Calculated properties

Q: What does r²SCAN give for LaNiAs2 (space group I-4m2)?
A: The unscreened plasma energy of free electrons is 3.97 eV, the lowest plasmon is 15.39 eV, the sunlight absorbed by an opaque piece is 52 %, the daylight through a 10 nm film is 29 %, the width of hyperbolic range is 0.00 eV and the mean interband ε2 from 800 to 2500 nm is 19.

Task: estimate the r²SCAN result for Ta5Mo4Ir (space group No. 123).
Answer: unscreened plasma energy of free electrons 5.00 eV, least unscreened plasma energy over polarisations 4.14 eV, lowest plasmon 15.49 eV, plasmonic quality −ε1/ε2 at 633 nm 0.16, sunlight absorbed by an opaque piece 35 % and daylight through a 10 nm film 20 %

Q: What does r²SCAN give for MgRhCuAu (space group F-43m)?
A: The unscreened plasma energy of free electrons is 5.14 eV, the plasmonic quality −ε1/ε2 at 633 nm is 0.38, the sunlight absorbed by an opaque piece is 39 %, the daylight through a 10 nm film is 29 % and the mean interband ε2 from 800 to 2500 nm is 31.

Q: What does r²SCAN give for CaLaNi8B2 (space group P6/mmm)?
A: The unscreened plasma energy of free electrons is 2.97 eV, the least unscreened plasma energy over polarisations is 2.13 eV, the lowest plasmon is 9.26 eV, the plasmonic quality −ε1/ε2 at 633 nm is 0.10, the sunlight absorbed by an opaque piece is 39 % and the daylight through a 10 nm film is 21 %.

Q: What does r²SCAN give for Sc3Au2Zn (space group No. 123)?
A: The unscreened plasma energy of free electrons is 4.77 eV, the least unscreened plasma energy over polarisations is 4.51 eV, the lowest plasmon is 12.36 eV, the plasmonic quality −ε1/ε2 at 633 nm is 0.25, the sunlight absorbed by an opaque piece is 44 % and the daylight through a 10 nm film is 47 %.

Q: What does r²SCAN+rVV10 give for Ba4Zn3 (space group No. 139)?
A: The unscreened plasma energy of free electrons is 2.72 eV, the least unscreened plasma energy over polarisations is 1.94 eV, the lowest plasmon is 7.35 eV, the plasmonic quality −ε1/ε2 at 633 nm is 0.39, the sunlight absorbed by an opaque piece is 41 % and the daylight through a 10 nm film is 37 %.

Task: estimate the r²SCAN result for Pd2Cu (space group No. 139).
Answer: unscreened plasma energy of free electrons 6.35 eV, least unscreened plasma energy over polarisations 5.85 eV, plasmonic quality −ε1/ε2 at 633 nm 0.70, sunlight absorbed by an opaque piece 30 %, daylight through a 10 nm film 27 % and width of hyperbolic range 0.00 eV

Task: estimate the r²SCAN result for Ti3Nb3Pt2 (space group R32).
Answer: unscreened plasma energy of free electrons 3.50 eV, lowest plasmon 13.57 eV, plasmonic quality −ε1/ε2 at 633 nm 0.18, sunlight absorbed by an opaque piece 34 %, daylight through a 10 nm film 14 % and width of hyperbolic range 0.00 eV

Q: What does r²SCAN give for In5Al (space group No. 140)?
A: The unscreened plasma energy of free electrons is 7.19 eV, the least unscreened plasma energy over polarisations is 6.69 eV, the lowest plasmon is 11.37 eV, the plasmonic quality −ε1/ε2 at 633 nm is 1.8, the sunlight absorbed by an opaque piece is 13 % and the daylight through a 10 nm film is 13 %.

Task: estimate the r²SCAN result for PdAg6Zn10 (space group No. 162).
Answer: unscreened plasma energy of free electrons 6.10 eV, least unscreened plasma energy over polarisations 5.48 eV, lowest plasmon 10.47 eV, plasmonic quality −ε1/ε2 at 633 nm 1.0, sunlight absorbed by an opaque piece 22 % and daylight through a 10 nm film 23 %

Task: estimate the r²SCAN result for Hf4RhAu (space group P4/mmm).
Answer: unscreened plasma energy of free electrons 3.90 eV, least unscreened plasma energy over polarisations 2.61 eV, lowest plasmon 13.39 eV, sunlight absorbed by an opaque piece 43 %, daylight through a 10 nm film 23 % and width of hyperbolic range 0.00 eV

Q: What does r²SCAN give for V6SiSb (space group No. 200)?
A: The unscreened plasma energy of free electrons is 2.93 eV, the lowest plasmon is 20.20 eV, the plasmonic quality −ε1/ε2 at 633 nm is 0.09, the sunlight absorbed by an opaque piece is 38 %, the daylight through a 10 nm film is 16 % and the mean interband ε2 from 800 to 2500 nm is 49.

Task: estimate the r²SCAN result for TiAu6In2 (space group No. 12).
Answer: unscreened plasma energy of free electrons 4.36 eV, least unscreened plasma energy over polarisations 3.91 eV, lowest plasmon 10.71 eV, plasmonic quality −ε1/ε2 at 633 nm 0.30, sunlight absorbed by an opaque piece 36 % and daylight through a 10 nm film 17 %

Task: estimate the r²SCAN result for La4Al13 (space group No. 12).
Answer: unscreened plasma energy of free electrons 2.69 eV, least unscreened plasma energy over polarisations 2.26 eV, lowest plasmon 13.26 eV, plasmonic quality −ε1/ε2 at 633 nm 0.24, sunlight absorbed by an opaque piece 35 % and daylight through a 10 nm film 16 %

Q: What does r²SCAN give for Sc4Pd2CuAu (space group R-3m)?
A: The unscreened plasma energy of free electrons is 5.45 eV, the lowest plasmon is 12.03 eV, the plasmonic quality −ε1/ε2 at 633 nm is 0.86, the sunlight absorbed by an opaque piece is 38 %, the daylight through a 10 nm film is 63 % and the width of hyperbolic range is 0.00 eV.

Task: estimate the r²SCAN result for LiAcIr2Ga2 (space group P-3m1).
Answer: unscreened plasma energy of free electrons 5.02 eV, least unscreened plasma energy over polarisations 4.25 eV, lowest plasmon 13.08 eV, plasmonic quality −ε1/ε2 at 633 nm 0.40, sunlight absorbed by an opaque piece 36 % and daylight through a 10 nm film 22 %